r2SCAN gives a random solid solution of NbxMn1−xB2 (x = 0.75) [No. 191] a mean absolute spin magnetic moment within Mn atomic spheres of 3.48 μ_B.